Computed values

Q: What does r²SCAN+U give for LiPuO$_3$ in Pnma, No. 62?
A: The avg. Bader vol. (Li) is 3.5 Å^3, the avg. Bader vol. (Pu) is 14.8 Å^3 and the avg. Bader vol. (O) is 15.0 Å^3.

Task: estimate the r2SCAN result for Li$_4$SrN$_2$ in I4$_1$/amd, No. 141.
Answer: Pugh ratio (K/G) 1.87, speed of sound (longitudinal) 6.30 km/s, transverse wave speed c$_T$ 3.52 km/s, average elastic wave velocity v$_m$ 3.92 km/s, θ$_{Debye}$ 486 K and minimum lattice contribution to the thermal conductivity 1.3 W/m·K

Q: What does G₀W₀@r²SCAN give for Pt$_2$Au$_4$Al in I4/mmm, No. 139?
A: The G0W0 electron lifetime at 2 eV is 14.7 fs, the hot-electron inelastic mean free path at 2 eV calculated with G0W0 is 18.2 nm, the hot-electron inelastic mean free path at 5 eV calculated with G0W0 is 3.5 nm, the G0W0 quasiparticle lifetime of holes 2 eV below the Fermi level is 16.2 fs and the G0W0 hole inelastic mean free path at 2 eV is 4.2 nm.

Task: estimate the HSE06 result for BaSb2B2O7 in R32.
Answer: calculated energy gap 3.59 eV

Q: What does r²SCAN+rVV10 give for a self-trapped hole in CsErCdTe3 in Cmcm (remark: no self-trapped carrier was found)?
A: The polaron stabilization energy is 0.00 eV.

Task: estimate the r2SCAN result for La3Al2O7 in I4/mmm.
Answer: incompressibility 189 GPa

Task: estimate the HSE06 result for Ta$_2$Nb$_2$FePt in Cmme, No. 67 ((1+1) SL).
Answer: E$_f$ -0.10 eV per atom

Q: What does r2SCAN give for BiPtInO6 in P42nm?
A: The reflectivity at 450 nm is 29 %, the reflectivity at 550 nm is 27 %, the reflectivity at 633 nm is 27 % and the reflectivity at 650 nm is 27 %.

Task: estimate the r²SCAN + spin-orbit coupling result for RbIn2AcBr6 in R3.
Answer: SOC-induced valence-band spin splitting 47 meV and conduction-band spin splitting Δ$_c$ 68 meV

Q: What does r2SCAN give for an interstitial Cl atom (Cl$_{i}$) in a-Al$_{40}$O$_{60}$ (site mean, ε$_F$ = ε$_{VBM}$, chemical potential taken from the total energy of the Cl$_2$ molecule) (remark: the same calculation in HSE06 failed its lab check; a learned potential made the glass)?
A: The defect formation energy E$_f$ in the +1 charge state is 1.21 eV, the defect formation energy E$_f$ in the 0 charge state is 2.07 eV and the defect formation energy E$_f$ in the -1 charge state is 2.56 eV.

Task: estimate the r2SCAN result for a 2D form of Hf$_3$S$_4$Se$_2$.
Answer: valence band maximum below the vacuum level 6.10 eV

Q: What does r2SCAN give for Na$_2$Zn$_3$SnAs$_4$ in Cm, No. 8?
A: The total DOS at the Fermi energy calculated with SOC is 0.007 per eV per atom.

Task: estimate the r²SCAN+U result for Sr$_4$LaTi$_5$O$_{15}$ in C2/m, No. 12.
Answer: plasma frequency 1.89 eV, Fermi-surface rms average of v$_F$ 3.28 ×10⁵ m/s, resistivity–mean free path product (ρλ) 48.2 ×10⁻¹⁶ Ω m², lowest plasma frequency ω$_p$ 1.78 eV, maximum Drude plasma frequency 1.96 eV and ρ$_{0λ}$ along the best axis 45.2 ×10⁻¹⁶ Ω m²

Q: What does r2SCAN give for Cu6ZnGe in P-6m2?
A: The ε$_2$ at 0.5 eV excluding the intraband (Drude) term is 83, the ε$_2$ at 0.75 eV excluding the intraband (Drude) term is 84, the ε$_2$ at 1 eV excluding the intraband (Drude) term is 44, the ε$_2$ at 1.25 eV excluding the intraband (Drude) term is 20, the ε$_2$ at 1.5 eV excluding the intraband (Drude) term is 11 and the ε$_2$ at 2 eV excluding the intraband (Drude) term is 9.2.

Q: What does HSE06 give for CaSc2TiO6 in R-3?
A: The volume is 13.2 Å^3/atom.

Q: What does r²SCAN+rVV10 give for RbHI in C2/m, No. 12?
A: The principal component of the electric field gradient at the rubidium site is 1.73 ×10²¹ V/m², the (V$_{xx}$ − V$_{yy}$)/V$_{zz}$ at the Rb site is 0.03, the absolute value of the nuclear quadrupole coupling constant of rubidium is 5.60 MHz, the Rb NQR frequency ν$_{NQR}$ (highest line) is 2.80 MHz, the principal component of the electric field gradient at the hydrogen site is 3.03 ×10²¹ V/m² and the (V$_{xx}$ − V$_{yy}$)/V$_{zz}$ at the H site is 0.04.